Crystal & Symmetry & Method & Absorption threshold for vertical transitions at α = 1 μm⁻¹ [eV] & Computed excess of the optical onset over the energy gap [eV] & Absorption threshold for vertical transitions at α = 10 μm⁻¹ [eV] & α$_{direct}$ at λ = 589 nm [per μm] & Ideal solar conversion efficiency of a 0.5 micron thick PV cell without phonon-assisted absorption [%] \\
\hline
PbLa$_{2}$F$_{8}$ & No. 12 & r²SCAN shifted to the HSE06 gap & 7.01 & 0.06 & 7.03 & 0.00 & 0.0 \\